At the DFT-HSE06 level, B on Si's site in NaAlSiO4 (Pca21) (site 4a at 0.22 0.05 0.37) (remark: further charges may be stable) shows a trap level Et − Ev (+/0) of 0.48 eV, a trap depth Ec − Et (+/0) of 6.04 eV, a trap level Et − Ev (0/-) of 2.02 eV and a trap depth Ec − Et (0/-) of 4.50 eV. At the DD-RSH-CAM level, Lu-site Mg in lutetium niobate (P2/c) (remark: further charges may be stable) shows a trap level Et − Ev (3+/-) of 1.47 eV and a trap depth Ec − Et (3+/-) of 4.55 eV. According to DFT-HSE06, Sc vacancy in Sc4In2O9 (P-3c1) (site 4d at 1/3 2/3 0.31) (remark: further charges may be stable) has a trap level Et − Ev (-/3-) of 1.66 eV and a trap depth Ec − Et (-/3-) of 3.76 eV. At the DFT-HSE06 level, Li on Zn's site in ZnSc2S4 (Fd-3m) shows a trap level Et − Ev (0/-) of 0.05 eV and a trap depth Ec − Et (0/-) of 1.52 eV.